DFT (r2SCAN) run on barium indium tantalum oxide Ba₄InTaO₈ [Cmmm, no. 65] finished: heat capacity at 50 K and constant volume = 81 J/(mol K), heat capacity at 100 K and constant volume = 171 J/(mol K), heat capacity at 200 K and constant volume = 259 J/(mol K), heat capacity at 298 K and constant volume = 298 J/(mol K), heat capacity at 600 K and constant volume = 333 J/(mol K), heat capacity at 1000 K and constant volume = 343 J/(mol K)
DFT (r2SCAN) run on strontium molybdenum oxide SrMoO₄ [Cmcm, no. 63] finished: heat capacity at 50 K and constant volume = 30.0 J/(mol K), heat capacity at 100 K and constant volume = 63.6 J/(mol K), heat capacity at 200 K and constant volume = 97.8 J/(mol K), heat capacity at 298 K and constant volume = 114.6 J/(mol K), heat capacity at 600 K and constant volume = 136.8 J/(mol K), heat capacity at 1000 K and constant volume = 144.6 J/(mol K); vs measured: SrMoO4 (I41/a): heat capacity 27.982 cal/(mol K) (298 K)